First-principles data

Ti6CoNi5 in C2/m by r2SCAN → mean Bader basin volume (Ti) 10.2 Å³, mean Bader basin volume (Co) 16.7 Å³, mean Bader basin volume (Ni) 16.5 Å³
TiTaCu in P4/nmm, at 3 GPa by HSE06 → lowest optical phonon at the zone centre (negative if imaginary) 105.0 cm⁻¹